* wurtzite BeO: GGA-PBE cell volume V 28.08 Å³, number of formula units Z 2
* Mg2AuAlTe4 (I-42m): HSE06 hybrid DFT volume of the conventional unit cell (Z = 2) 507.7 Å³
* SiBr3 (R-3): rVV10 unit cell volume (hexagonal axes) 783.4 Å³, number of atoms in the cell 24
* intermetallic Sc2ZrRu3 (P4/mmm): r2SCAN meta-GGA unit cell volume 99.78 Å³, number of atoms in the cell 6
* Sb3AsSeS2 (Cm): r2SCAN+rVV10 (remark: doubtful: two programs disagree under rev-vdW-DF2) unit cell volume 395.7 Å³, number of atoms in the cell 14, volume per atom 28.26 Å³
* Heusler MnCo2Si (Fm-3m): SevenNet-l3i5 (machine-learned potential) unit cell volume 178.7 Å³, number of formula units Z 4, volume per atom 11.17 Å³
* intermetallic Ti2TcCu (Fm-3m): r2SCAN+rVV10 volume of the conventional unit cell (Z = 4) 230.1 Å³
* LiBaSb (lithium barium antimonide) (P63/mmc): PET-OMat-S (machine-learned potential) cell volume (Z = 2) 194.3 Å³
* ZrTaCN (R3m): PET-OMat-S (machine-learned potential) conventional cell volume (hexagonal axes) 141.0 Å³, number of formula units Z 3
* SiB6 (Pm-3m): MS2 volume of the unit cell (7 atoms) 69.51 Å³
* RbI3 (rubidium iodide) (C2/m): rev-vdW-DF2 volume of the conventional unit cell 720.8 Å³, number of formula units Z 4
* pilsenite (Bi4Te3) (R-3m): GGA-PBEsol volume of the conventional unit cell (hexagonal axes) 708.3 Å³, number of atoms in the cell 21